Calculated properties

With r²SCAN+SOC, we obtain for conduction-band electrons in monoclinic Sr2V2O7 (distrontium divanadate) [#12] a peak relaxation-time-normalized power factor at 300 K of 15 ×10¹⁰ W/(m K² s), a peak relaxation-time-normalized power factor at 600 K of 17 ×10¹⁰ W/(m K² s) and a peak relaxation-time-normalized power factor at 900 K of 15 ×10¹⁰ W/(m K² s).
Calculations on conduction-band electrons in tetragonal Bi2IO4Pr [#123] with HSE06 hybrid DFT yield a peak relaxation-time-normalized power factor at 300 K of 2.3 ×10¹⁰ W/(m K² s), a peak relaxation-time-normalized power factor at 600 K of 6.6 ×10¹⁰ W/(m K² s) and a peak relaxation-time-normalized power factor at 900 K of 12 ×10¹⁰ W/(m K² s).
Calculations on conduction-band electrons in triclinic Na2S2O8 (sodium persulphate) [#2] with HSE06+SOC (remark: The electrons are so heavy that they may hop rather than move in bands, which the calculation assumes) yield a peak relaxation-time-normalized power factor at 300 K of 7.5 ×10¹⁰ W/(m K² s), a peak relaxation-time-normalized power factor at 600 K of 6.0 ×10¹⁰ W/(m K² s) and a peak relaxation-time-normalized power factor at 900 K of 4.4 ×10¹⁰ W/(m K² s).
Calculations on hole carriers in rhombohedral BaC2O2N2 (barium cyanate) [#167] with r²SCAN+SOC (remark: The holes are so heavy that they may hop rather than move in bands, which the calculation assumes) yield a peak relaxation-time-normalized power factor at 300 K of 4.2 ×10¹⁰ W/(m K² s).
With HSE06+SOC, we obtain for hole carriers in trigonal Bi4Mg5Sr [#164] a peak relaxation-time-normalized power factor at 600 K of 8.7 ×10¹⁰ W/(m K² s) and a peak relaxation-time-normalized power factor at 900 K of 13 ×10¹⁰ W/(m K² s).
Calculations on electrons in Cs2Te [Pnma] with r²SCAN+SOC yield a peak relaxation-time-normalized power factor at 300 K of 3.2 ×10¹⁰ W/(m K² s), a peak relaxation-time-normalized power factor at 600 K of 9.9 ×10¹⁰ W/(m K² s) and a peak relaxation-time-normalized power factor at 900 K of 17 ×10¹⁰ W/(m K² s).
Calculations on hole carriers in triclinic BiCuMo2O8 [#1] with r²SCAN+SOC (remark: The undoped crystal's own electrons and holes change the coefficient by 10 μV/K or more up to 10¹⁸ per cm³ at 600 K and up to 10²⁰ at 900 K, and the second set's often at heavier doping and lower temperature too. Those values, of which some even have their sign reversed, hang on the gap, and on giving electrons and holes the same relaxation time. r2SCAN usually makes a gap too narrow. HSE06 gives these bands a gap of 1.65 eV; The holes are so heavy that they may hop rather than move in bands, which the calculation assumes) yield a peak relaxation-time-normalized power factor at 300 K of 9.6 ×10¹⁰ W/(m K² s), a peak relaxation-time-normalized power factor at 600 K of 11 ×10¹⁰ W/(m K² s) and a peak relaxation-time-normalized power factor at 900 K of 10 ×10¹⁰ W/(m K² s).
Calculations on holes in SrMg2Sb2 [P-3m1] with r²SCAN+SOC (remark: The undoped crystal's own electrons and holes change the coefficient by 10 μV/K or more up to 10¹⁸ per cm³ at 900 K, and the second set's often at heavier doping and lower temperature too. Those values hang on the gap, and on giving electrons and holes the same relaxation time. r2SCAN usually makes a gap too narrow. HSE06 gives these bands a gap of 1.27 eV) yield a peak relaxation-time-normalized power factor at 300 K of 5.1 ×10¹⁰ W/(m K² s), a peak relaxation-time-normalized power factor at 600 K of 14 ×10¹⁰ W/(m K² s) and a peak relaxation-time-normalized power factor at 900 K of 25 ×10¹⁰ W/(m K² s).
With HSE06+SOC, we obtain for hole carriers in rhombohedral InO6RhSr3 [#167] a peak relaxation-time-normalized power factor at 300 K of 15 ×10¹⁰ W/(m K² s), a peak relaxation-time-normalized power factor at 600 K of 16 ×10¹⁰ W/(m K² s) and a peak relaxation-time-normalized power factor at 900 K of 16 ×10¹⁰ W/(m K² s).
Calculations on hole carriers in trigonal CaCd2Sb2 [#164] with r²SCAN+SOC (remark: The undoped crystal's own electrons and holes change the coefficient by 10 μV/K or more up to 10¹⁸ per cm³ at 600 K and up to 10¹⁹ at 900 K, and the second set's often at heavier doping and lower temperature too. Those values, of which some even have their sign reversed, hang on the gap, and on giving electrons and holes the same relaxation time. r2SCAN usually makes a gap too narrow. HSE06 gives these bands a gap of 0.56 eV) yield a peak τ-scaled power factor σS²/τ at 300 K under the constraint abs(S) ≥ 100 μV K⁻¹ of 4.5 ×10¹⁰ W/(m K² s).
With r²SCAN+SOC, we obtain for electrons in TmIr3B2 [P6/mmm] (remark: The undoped crystal's own electrons and holes change the coefficient by 10 μV/K or more up to 10²¹ per cm³ at 300 K, up to 10²¹ at 600 K and up to 10²¹ at 900 K, and the second set's often at heavier doping and lower temperature too. Those values hang on the overlap, and on giving electrons and holes the same relaxation time. r2SCAN can close a real gap. In the DFT code and without spin-orbit coupling, HSE06 gives these bands no gap) a peak relaxation-time-normalized power factor at 300 K of 6.5 ×10¹⁰ W/(m K² s), a peak relaxation-time-normalized power factor at 600 K of 18 ×10¹⁰ W/(m K² s) and a peak relaxation-time-normalized power factor at 900 K of 30 ×10¹⁰ W/(m K² s).
With HSE06+SOC, we obtain for conduction-band electrons in tetragonal O5Se2Ti2Y2 [#139] a peak relaxation-time-normalized power factor at 300 K of 9.2 ×10¹⁰ W/(m K² s), a peak relaxation-time-normalized power factor at 600 K of 18 ×10¹⁰ W/(m K² s) and a peak relaxation-time-normalized power factor at 900 K of 26 ×10¹⁰ W/(m K² s).
Calculations on conduction-band electrons in monoclinic Tl2Se3 (dithallium triselenide) [#15] with HSE06+SOC yield a peak τ-scaled power factor σS²/τ at 300 K under the constraint abs(S) ≥ 100 μV K⁻¹ of 8.7 ×10¹⁰ W/(m K² s) and a peak τ-scaled power factor σS²/τ at 600 K under the constraint abs(S) ≥ 100 μV K⁻¹ of 37 ×10¹⁰ W/(m K² s).
With r²SCAN+SOC, we obtain for electrons in Cs2In3 [I4/mmm] (remark: The undoped crystal's own electrons and holes change the coefficient by 10 μV/K or more up to 10¹⁹ per cm³ at 300 K, up to 10¹⁹ at 600 K and up to 10²⁰ at 900 K, and the second set's often at heavier doping and lower temperature too. Those values hang on the overlap, and on giving electrons and holes the same relaxation time. r2SCAN can close a real gap. HSE06 gives these bands a gap of 0.16 eV) a peak relaxation-time-normalized power factor at 300 K of 4.1 ×10¹⁰ W/(m K² s), a peak relaxation-time-normalized power factor at 600 K of 8.5 ×10¹⁰ W/(m K² s) and a peak relaxation-time-normalized power factor at 900 K of 16 ×10¹⁰ W/(m K² s).
Calculations on hole carriers in monoclinic NaSH (sodium sulfhydrate) [#11] with r²SCAN+SOC yield a peak relaxation-time-normalized power factor at 300 K of 29 ×10¹⁰ W/(m K² s), a peak relaxation-time-normalized power factor at 600 K of 62 ×10¹⁰ W/(m K² s) and a peak relaxation-time-normalized power factor at 900 K of 80 ×10¹⁰ W/(m K² s).
With r²SCAN+SOC, we obtain for conduction-band electrons in β-gold monoselenide [#12] (remark: The undoped crystal's own electrons and holes change the coefficient by 10 μV/K or more up to 10²⁰ per cm³ at 300 K, up to 10²⁰ at 600 K and up to 10²⁰ at 900 K, and the second set's often at heavier doping and lower temperature too. Those values hang on the overlap, and on giving electrons and holes the same relaxation time. r2SCAN can close a real gap. HSE06 gives these bands a gap of 0.15 eV) a peak relaxation-time-normalized power factor at 300 K of 5.9 ×10¹⁰ W/(m K² s), a peak relaxation-time-normalized power factor at 600 K of 16 ×10¹⁰ W/(m K² s) and a peak relaxation-time-normalized power factor at 900 K of 28 ×10¹⁰ W/(m K² s).
Calculations on conduction-band electrons in tetragonal Ca3O7Ti2 [#139] with HSE06+SOC yield a peak relaxation-time-normalized power factor at 300 K of 7.9 ×10¹⁰ W/(m K² s), a peak relaxation-time-normalized power factor at 600 K of 20 ×10¹⁰ W/(m K² s) and a peak relaxation-time-normalized power factor at 900 K of 32 ×10¹⁰ W/(m K² s).
Calculations on conduction-band electrons in tetragonal Cu2GaInSe4 [#82] with r²SCAN+SOC (remark: The undoped crystal's own electrons and holes change the coefficient by 10 μV/K or more up to 10¹⁸ per cm³ at 600 K and up to 10¹⁹ at 900 K, and the second set's often at heavier doping and lower temperature too. Those values hang on the gap, and on giving electrons and holes the same relaxation time. r2SCAN usually makes a gap too narrow. HSE06 gives these bands a gap of 1.03 eV) yield a peak τ-scaled power factor σS²/τ at 900 K under the constraint abs(S) ≥ 100 μV K⁻¹ of 4.6 ×10¹⁰ W/(m K² s).
Calculations on holes in Y4Te3Se4 [C2/m] with HSE06+SOC yield a peak relaxation-time-normalized power factor at 300 K of 16 ×10¹⁰ W/(m K² s), a peak relaxation-time-normalized power factor at 600 K of 25 ×10¹⁰ W/(m K² s) and a peak relaxation-time-normalized power factor at 900 K of 26 ×10¹⁰ W/(m K² s).
With HSE06+SOC, we obtain for holes in Ca4MgSe5 [R-3m] a peak relaxation-time-normalized power factor at 300 K of 4.7 ×10¹⁰ W/(m K² s), a peak relaxation-time-normalized power factor at 600 K of 10 ×10¹⁰ W/(m K² s) and a peak relaxation-time-normalized power factor at 900 K of 17 ×10¹⁰ W/(m K² s).
With r²SCAN+SOC, we obtain for conduction-band electrons in rhombohedral Ca2O8Pt3 [#166] a peak relaxation-time-normalized power factor at 300 K of 23 ×10¹⁰ W/(m K² s), a peak relaxation-time-normalized power factor at 600 K of 33 ×10¹⁰ W/(m K² s) and a peak relaxation-time-normalized power factor at 900 K of 35 ×10¹⁰ W/(m K² s).
Calculations on hole carriers in monoclinic silver sulfocyanide with r²SCAN+SOC yield a peak relaxation-time-normalized power factor at 300 K of 7.1 ×10¹⁰ W/(m K² s), a peak relaxation-time-normalized power factor at 600 K of 17 ×10¹⁰ W/(m K² s) and a peak relaxation-time-normalized power factor at 900 K of 24 ×10¹⁰ W/(m K² s).
With r²SCAN+SOC, we obtain for holes in Mg3TiO2(BO3)2 [Pmc21] (remark: The holes are so heavy that they may hop rather than move in bands, which the calculation assumes) a peak relaxation-time-normalized power factor at 300 K of 11 ×10¹⁰ W/(m K² s), a peak relaxation-time-normalized power factor at 600 K of 11 ×10¹⁰ W/(m K² s) and a peak relaxation-time-normalized power factor at 900 K of 10 ×10¹⁰ W/(m K² s).
With HSE06+SOC, we obtain for hole carriers in monoclinic TaCl4 (tantalum(IV) chloride) [#12] (remark: The holes are so heavy that they may hop rather than move in bands, which the calculation assumes) a peak relaxation-time-normalized power factor at 300 K of 0.93 ×10¹⁰ W/(m K² s), a peak relaxation-time-normalized power factor at 600 K of 0.48 ×10¹⁰ W/(m K² s) and a peak relaxation-time-normalized power factor at 900 K of 0.32 ×10¹⁰ W/(m K² s).